Calculated properties

r²SCAN with HSE06 band edges run on Sr4Ta2O9 (P63/m), interstitial O (remark: further charges may be stable) finished: ε(0/−) − Ev = 2.44 eV, Ec − ε(0/−) = 3.45 eV, ε(−/2−) − Ev = 2.59 eV, Ec − ε(−/2−) = 3.30 eV
hybrid DFT (HSE06) run on BiCdS2Br (C2/m), Br vacancy (remark: further charges may be stable) finished: ε(+/−) − Ev = 2.25 eV, Ec − ε(+/−) = 0.33 eV
r²SCAN+rVV10 with HSE06 band edges run on Te3SeO8 (P-1), Se vacancy (remark: further charges may be stable; From another starting structure this defect rearranged the whole cell, so a lower form exists, its energies are upper limits, and its levels may be wrong) finished: ε(+/0) − Ev = 0.65 eV, Ec − ε(+/0) = 3.31 eV, ε(0/2−) − Ev = 1.62 eV, Ec − ε(0/2−) = 2.34 eV, ε(2−/4−) − Ev = 1.80 eV, Ec − ε(2−/4−) = 2.17 eV
hybrid DFT (HSE06) run on Al₂Ge₂O₇ (C2/c, monoclinic), substitutional F impurity at the O site, 4e Wyckoff site, (x, y, z) = (0, 0.67, 0.25) finished: ε(+/−) − Ev = 3.91 eV, Ec − ε(+/−) = 1.71 eV